When the neutral point defect v_N in Hf2 N3 Sc2 (C2/m) is calculated with r2SCAN meta-GGA, the total magnetic moment change ΔM upon vacancy formation is 0.00 Bohr magnetons.